Simulation summary

| crystal | symmetry | case | method | remark | result |
|---|---|---|---|---|---|
| orthorhombic Sc<sub>6</sub>Pd<sub>5</sub> | Cmmm | - | r²SCAN | - | ΔE<sub>f</sub> -0.80 eV atom⁻¹ |
| Ba3Sb2O7 | I4/mmm | - | r²SCAN | - | 2p-projected electron count per O site in the occupied bands 5.1; band center ε_2p − E<sub>F</sub> of occupied O states -4.66 eV |
| rhombohedral TlPd<sub>2</sub>S<sub>3</sub> | R-3m | - | r²SCAN | - | average volume per atom 22.0 Å³/atom |
| Ti3NbC2N2 | R-3m | at 3 GPa | SOGGA | - | average volume per atom 9.7 Å³/atom |
| TlPb2YCl8 | P2/m | - | r2SCAN+rVV10 | - | electron band mass 0.90 m_e |
| W(110)/LaScO<sub>3</sub>(001) (orthorhombic perovskite type) stack | - | - | r2SCAN+rVV10 | this method failed a lab check: a work of adhesion's change between two substrates | interface separation energy 2.01 J/m²; work of adhesion (capped at twice the metal surface energy) 2.01 J/m²; Young's contact angle 119 ° |
| BaCaO2 | Pnma | holes | HSE06 + SOC | - | Seebeck coefficient (1e+18 cm⁻³ doping, 300 K) 584 μV/K; Seebeck coefficient (1e+19 cm⁻³ doping, 300 K) 387 μV/K; Seebeck coefficient (1e+20 cm⁻³ doping, 300 K) 202 μV/K; Seebeck coefficient (1e+21 cm⁻³ doping, 300 K) 69 μV/K |
| monoclinic CaPdGa<sub>11</sub> | C2/m | - | r²SCAN | - | ħω_p 5.78 eV; rms electron group velocity at E<sub>F</sub> 8.67 ×10⁵ m/s; interconnect figure of merit ρλ 13.8 ×10⁻¹⁶ Ω m²; lowest plasma frequency ω<sub>p</sub> 5.17 eV; Drude plasma energy (maximum over directions) 6.40 eV; ρ × λ (best axis) 11.9 ×10⁻¹⁶ Ω m² |
| Li4MnSbO6 | C2 | - | r2SCAN+U | - | E<sub>hull</sub> 8 meV/atom; density ρ 4.47 g/cm^3; formation energy per atom including spin-orbit coupling -2.111 eV atom⁻¹ |
| monoclinic ZrO2 | P21/c | Al on Zr's site | r2SCAN with HSE06 band edges | - | (+/−) CTL above the VBM 1.14 eV; (+/−) CTL below the CBM 4.07 eV |
| Li3Ba2TaN4 | C2/c | holes | HSE06 + SOC | - | Seebeck coefficient (1e+18 cm⁻³ doping, 900 K) 818 μV/K; Seebeck coefficient (1e+19 cm⁻³ doping, 900 K) 620 μV/K; Seebeck coefficient (1e+20 cm⁻³ doping, 900 K) 421 μV/K; Seebeck coefficient (1e+21 cm⁻³ doping, 900 K) 222 μV/K |
| chalcopyrite LiGaTe<sub>2</sub> | - | - | r²SCAN | - | density ρ 4.59 g/cm^3; energy above the convex hull of competing phases -30 meV/atom; cohesive energy per atom 2.98 eV atom⁻¹ |
| tetragonal Sc<sub>2</sub>HfTiRu<sub>2</sub>Co<sub>2</sub> | P4mm | SL with (m, n) = (1, 1) | GGA-PBEsol | - | net spin moment 0.05 Bohr magnetons per atom |
| Mg2HfZr | P4mm | - | r²SCAN | - | electronic density of states N(E<sub>F</sub>) with SO coupling 0.51 per eV per atom; cohesive energy with SOC 3.77 eV atom⁻¹ |
| tetragonal Fe<sub>3</sub>CuAl<sub>4</sub> | P4/mmm | - | r²SCAN | - | logarithmic volume derivative of the magnetic moment 2.34; K 114 GPa |
| trigonal Rb<sub>2</sub>NaRhBr<sub>6</sub> | P-3m1 | - | r2SCAN+rVV10 | - | Rh–Br nearest-neighbor distance 2.51 Å; Na–Br nearest-neighbor distance 2.84 Å; Rb–Br nearest-neighbor distance 3.54 Å |
| orthorhombic Rh<sub>5</sub>Sn | Cmmm | - | LDA | - | average volume per atom 14.1 Å³/atom |
| hexagonal Sc<sub>2</sub>ZnAl<sub>3</sub> | P6<sub>3</sub>/mmc | - | r²SCAN | - | real dielectric function ε<sub>1</sub>(633 nm) -0.45; Im(ε) at 633 nm 23 |
| monoclinic Ti<sub>4</sub>Ir<sub>2</sub>Pd<sub>3</sub> | C2/m | - | r²SCAN | - | ΔE<sub>f</sub> -0.70 eV atom⁻¹ |
| cubic Laves phase YRh<sub>2</sub> | - | - | r²SCAN | - | T<sub>c</sub> using a Morel–Anderson pseudopotential μ* of 0.10 0.00 K; T<sub>c</sub> using a Morel–Anderson pseudopotential μ* of 0.16 0.00 K |
| Mg3Y3PtCu2 | P-62m | - | LDA | - | electronic DOS in a window of about ±0.2 eV centered on the Fermi energy 0.978 states/eV per atom |
| CrNi4 | I4/m | - | LDA | - | electronic DOS in a window of about ±0.2 eV centered on the Fermi energy 1.248 states/eV per atom |
| monoclinic TiVO<sub>4</sub> | C2/m | - | PBEsol+U | without LO-TO splitting | maximum zone-center phonon frequency (no LO-TO splitting) 860 1/cm |
| monoclinic C<sub>4</sub>H<sub>3</sub>NO<sub>3</sub> | P2<sub>1</sub>/c | - | HSE06 | - | calculated smallest valence-to-conduction band separation at the same k-point 4.40 eV; calculated electronic band gap E<sub>g</sub> with SOC included 4.20 eV |